Pt7Ge4 (Imm2), on the lattice of Ni7Ge4
functional: r²SCAN
mean distance to the nearest neighbour: 2.357 Å
mean distance from the Pt site to its first shell of neighbours: 2.614 Å

Pd8Sn3Pb (Pm), -3% uniaxial strain along [100], other dimensions held
functional: r²SCAN
mean distance to the nearest neighbour: 2.692 Å
shortest distance from Pd to its first shell of neighbours: 2.663 Å
longest distance from Pd to its first shell of neighbours: 3.237 Å

InAlP2 (P3m1), on the lattice of InAlAs2
functional: HSE
mean distance to the nearest neighbour: 2.498 Å
mean distance from the P site to its 4 nearest neighbours: 2.551 Å

CoNiFe6 (Cmmm), +2.25% shear strain between [010] and [100]
functional: r²SCAN
mean distance to the nearest neighbour: 2.435 Å
shortest distance from Fe to its first shell of neighbours: 2.431 Å
longest distance from Fe to its first shell of neighbours: 2.491 Å

CsSiS3 (P-1), on the lattice of CsSiSe3
functional: HSE
mean distance to the nearest neighbour: 2.365 Å
mean distance from the S site to its first shell of neighbours: 2.135 Å

Ti2MoNi (Fm-3m), on the lattice of Ti2MoAl
functional: r²SCAN
mean distance to the nearest neighbour: 2.745 Å
mean distance from the Ni site to its 8 nearest neighbours: 2.745 Å

Rb4SSe (R-3m), on the lattice of Cs4SSe
functional: r²SCAN
mean distance to the nearest neighbour: 3.563 Å
mean distance from the Rb site to its first shell of neighbours: 3.821 Å

TaNi2S3 (P2_1/m), two-dimensional structure, 1 layer
functional: r2SCAN+D3(BJ)
mean distance to the nearest neighbour: 2.255 Å
height between the outermost atoms: 3.224 Å
lattice constant a: 3.430 Å
lattice constant b: 10.24 Å

CaZnOS (P63mc), (11-20) surface, 5.6 Å film
functional: HSE
mean distance to the nearest neighbour: 2.047 Å
distance between the film's outermost nuclei: 4.031 Å
shortest distance between two atoms: 1.830 Å

Ni3GeSi2, (001) film, about 8 Å thick ({101} on the underlying tetragonal axes), with Pd for the outermost Ni
functional: GGA-PBEsol
mean distance to the nearest neighbour: 2.332 Å
height between the outermost atoms: 7.168 Å
distance from a replaced site to the nearest atom of the rest of the film: 2.329 Å

YScCu2 (P4/mmm), (110) surface, 9.4 Å film
functional: r²SCAN
mean distance to the nearest neighbour: 2.687 Å
distance between the film's outermost nuclei: 7.422 Å
shortest distance between two atoms: 2.594 Å

Ta2V4CN2 (C2), on the lattice of Ta2Nb4CN2
functional: r²SCAN
mean distance to the nearest neighbour: 2.108 Å
mean distance from the V site to its 3 nearest neighbours: 2.156 Å

CuGeP2(110) slab (I-42d), 5.6 Å film
functional: r²SCAN
mean distance to the nearest neighbour: 2.245 Å
distance between the film's outermost nuclei: 4.125 Å
shortest distance between two atoms: 2.211 Å

V4TaIr5 (P4/mmm), on the lattice of V4CrIr5
functional: r²SCAN
mean distance to the nearest neighbour: 2.626 Å
mean distance from the Ta site to its 12 nearest neighbours: 2.764 Å

Cu4Zn2Si2Se5S3 (P1), +6.75% shear strain between [001] and [100]
functional: r²SCAN
mean distance to the nearest neighbour: 2.251 Å
shortest distance from Cu to its first shell of neighbours: 2.254 Å
longest distance from Cu to its first shell of neighbours: 2.447 Å

PdAgZn2(110) slab (Fm-3m), 10.8 Å film
functional: r²SCAN
mean distance to the nearest neighbour: 2.614 Å
distance between the film's outermost nuclei: 8.823 Å
shortest distance between two atoms: 2.544 Å

Ba3Sc4O9 (R-3), -1% biaxial strain in the (0001) plane
functional: GGA-PBEsol
remark: doubtful: the cell's symmetry or starting geometry may have kept it from a lower structure
mean distance to the nearest neighbour: 2.174 Å
shortest distance from Sc to its first shell of neighbours: 2.045 Å
longest distance from Sc to its first shell of neighbours: 2.218 Å

Ti2S (P6_3/mmc), on the lattice of Ti2Se
functional: r²SCAN
mean distance to the nearest neighbour: 2.537 Å
mean distance from the S site to its 6 nearest neighbours: 2.537 Å

HfPtSe2Te2 (P3m1), on the lattice of TiPtSe2Te2
functional: r2SCAN+D3(BJ)
mean distance to the nearest neighbour: 2.642 Å
mean distance from the Hf site to its 6 nearest neighbours: 2.751 Å

Ga5PAs3Sb(010) slab (Imm2), 6.1 Å film
functional: r²SCAN
mean distance to the nearest neighbour: 2.440 Å
distance between the film's outermost nuclei: 4.853 Å
shortest distance between two atoms: 2.348 Å

HfZr2Pt4Ge4 (Immm), on the lattice of HfZr2Ni4Ge4
functional: r²SCAN
mean distance to the nearest neighbour: 2.466 Å
mean distance from the Pt site to its 10 nearest neighbours: 2.656 Å